[PET-MAD-S 1.6 (machine-learned potential)] SnPdF₆ in R-3m, No. 166: cell volume V (hexagonal axes) = 308.3 Å³, number of formula units Z = 3, volume per atom = 12.85 Å³
[HSE06] cubic SiB₆: cell volume V (Z = 1) = 69.65 Å³, volume per atom = 9.950 Å³
[PET-OMat-S+D3(BJ) (machine-learned potential)] ZnBeSeTe in Pmm2, No. 25: cell volume V (Z = 1) = 88.57 Å³
[PBE] TiZrSiGe in Pmmm, No. 47: cell volume V = 68.89 Å³, number of formula units Z = 1
[r2SCAN] PdNi₅Co₂ in Immm, No. 71: cell volume V = 180.5 Å³, number of formula units Z = 2
[rVV10] Ga₂Se₃ in Cmc2₁, No. 36: cell volume V = 489.3 Å³, number of formula units Z = 4, volume per atom = 24.47 Å³
[GFN1-xTB (tight binding)] cubic TiC: cell volume V (8 atoms) = 78.40 Å³
[r2SCAN] BiFe₂V₂Sb in P-4m2, No. 115: cell volume V = 98.60 Å³, number of atoms in the cell = 6, volume per atom = 16.43 Å³
[r2SCANh] Al₂ZnGeN₄ in Pmn2₁, No. 31: cell volume V (Z = 2) = 172.8 Å³
[r2SCAN] Pt₆Rh₂Ru in C2/m, No. 12: cell volume V = 265.1 Å³, number of formula units Z = 2
[r2SCAN+rVV10] FeZrScGe₂ in C2/m, No. 12: cell volume V (Z = 4) = 333.4 Å³
[Stillinger-Weber (force field)] HgTe in F-43m, No. 216: cell volume V (Z = 4) = 269.6 Å³
[r2SCAN] Ga₃IrRhNiTi₃ in P-6, No. 174: cell volume V = 130.4 Å³, number of formula units Z = 1
[r2SCAN+SOC] Rb₂TeO₃ in P321, No. 150: cell volume V (12 atoms) = 275.7 Å³
[r2SCAN+rVV10] TaPbSe₂ in P-6m2, No. 187: cell volume V = 91.60 Å³, number of atoms in the cell = 4
[LDA] CGe2Si5 in I-42m: cell volume V (Z = 2) = 273.4 Å³, volume per atom = 17.08 Å³
[HSE06] AgInSn2S6 in C2/m: cell volume V (Z = 2) = 487.6 Å³
[PBE] cubic NbC: cell volume V = 89.80 Å³, number of formula units Z = 4, volume per atom = 11.23 Å³
[PBEsol] Ga₃AsBi₂ in Imm2, No. 44: cell volume V = 341.9 Å³, number of formula units Z = 2, volume per atom = 28.49 Å³
[r2SCAN+rVV10] LiHg2GaS4 in I-4: cell volume V = 357.0 Å³, number of formula units Z = 2
[Stillinger-Weber (force field)] HgZn3S2Te2 in R3m: cell volume V (hexagonal axes) = 598.6 Å³, number of formula units Z = 3, volume per atom = 24.94 Å³
[r2SCAN+U] Al₅Co₃Be₄O₁₆ in Pm, No. 6: cell volume V = 227.9 Å³, number of atoms in the cell = 28
[PET-OMAD-S (machine-learned potential)] RbPSSe₂ in Immm, No. 71: cell volume V = 581.7 Å³, number of formula units Z = 4, volume per atom = 29.09 Å³
[r2SCAN] CaMgGe2 in C2/m: cell volume V (Z = 8) = 786.6 Å³, volume per atom = 24.58 Å³
[SevenNet-0 (machine-learned potential)] GeSSe in Pc (remark: doubtful: it relaxed to a cell whose proportions differ from the given one's by over 8%): cell volume V (Z = 4) = 329.6 Å³
[r2SCAN] Sc₆S₅ in C2/m, No. 12: cell volume V = 410.5 Å³, number of atoms in the cell = 22
[HSE06] AlLaO₃ in Imma, No. 74: cell volume V (20 atoms) = 216.6 Å³
[r2SCAN] WTa₃ in Cmcm, No. 63: cell volume V (16 atoms) = 278.4 Å³
[LDA] RbMgAgTe2 in I-4m2: cell volume V (10 atoms) = 294.0 Å³
[r2SCAN] TbInF4 in Pmc21: cell volume V (12 atoms) = 193.8 Å³
[r2SCAN] BiAuCa in F-43m, No. 216: cell volume V (12 atoms) = 329.0 Å³
[PBE] Si-III: cell volume V = 296.2 Å³, number of atoms in the cell = 16